Computed values

MACE-MPA-0 (machine-learned potential) predicts that UAsTe [P4/nmm] has a lowest optical phonon at the zone centre (negative if imaginary) of 55.64 cm⁻¹.
PBEsol+DMFT predicts that CrNi5 [Cmmm] has a largest lasting moment of a d shell in the paramagnet of 1.611 μB, a largest instantaneous moment of a d shell of 2.566 μB and a mass enhancement of the quasiparticles of 2.166.